First-principles data

Ir3Ni2 in R-3m; GGA-PBEsol (remark: doubtful: two programs disagree under PBEsol); magnetic moment 0.45 μB per formula unit
InPd₂Ni₂Gd in Imm2, no. 44; r²SCAN (remark: another spin order may be lower); magnetic moment 6.82 μB per formula unit
C₃₀H₁₆N₉ in P-1, no. 2; r²SCAN+D3(BJ) (remark: another spin order may be lower); magnetic moment 1.00 μB per formula unit
CuAuPtFe in I-4m2, no. 119; r²SCAN (remark: another spin order may be lower); magnetic moment 3.77 μB per formula unit
EuHCl in P4/nmm, no. 129; HSE; magnetic moment 7.00 μB per formula unit
cubic pyrochlore Ta₂Ca₂O₇; HSE; magnetic moment 0.00 μB per formula unit
Re₁₁CrB₄ in Amm2, no. 38; GGA-PBE; magnetic moment 0.00 μB per formula unit
pyrite-type MnTe₂ in Pa-3, no. 205; r²SCAN (remark: other calculations of this phase find no net moment); magnetic moment 4.95 μB per formula unit
TaMg₄N₄ in R-3m, no. 166; r²SCAN; magnetic moment 0.00 μB per formula unit
ZnNi₃CoLa in P-6m2, no. 187; r²SCAN; magnetic moment 2.05 μB per formula unit
CoFeMoP in I-42m, no. 121; GGA-PBE; magnetic moment 2.1 μB per formula unit
LaTa3W2MoS12 in P-1; r²SCAN+rVV10; magnetic moment 0.00 μB per formula unit